Calculations on the point defect C_N in Hf3O3N2 (Cmcm) with r2SCAN with HSE06 band edges yield a (1-/0) CTL above the VBM of 1.41 eV and a (1-/0) CTL below the CBM of 3.17 eV.
With DFT (r2SCAN), we obtain for AlGa2P2N (Cm) a ⟨d⟩ from the N site to its 4 NNs of 2.013 Å.
Calculations on a Nb4AlC3(0001) contact on tetragonal PbTiO3(100) with r2SCAN+rVV10 with HSE06 band edges (remark: this method failed a lab check: a barrier's change between two metals on one substrate) yield an n-SBH of 0.218 eV and a p-SBH of 2.64 eV.
Calculations on Sc8PSe4S3 (R-3m) with DFT (r2SCAN) yield an atomic volume of 19.2 A^3/atom.